Crystal; Symmetry; Case; Method; Result; experimental value
La2Mn2O3Se2(001); I4/mmm; top layer half a plane of Se, then Mn2O, from the bulk band edges; HSE06 hybrid DFT; surface ionization energy 6.2 eV; -
MgGeO3; P21/m; +1.5% uniaxial strain along [010]; HSE06+BSE; "Eb (lowest direct exciton) 0.738 eV; lowest optically allowed excitonic transition energy 4.498 eV; index of refraction n at a wavelength of 589 nm accounting for electron-hole attraction 1.811"; unstrained MgGeO3 (phase not stated): refractive index = 1.741 (at 589 nm, least principal value)
double perovskite NiMnSc2O6(111); -; top layer 3 O, then 2 O, from the bulk band edges; HSE06 hybrid DFT; CBM depth below vacuum 4.2 eV; -
intermetallic Y2Cu; Pnma; -; r2SCAN meta-GGA; "interband part of Im ε(ω) at a photon energy of 3 eV 9.8; interband part of Im ε(ω) at a photon energy of 5 eV 5.3"; -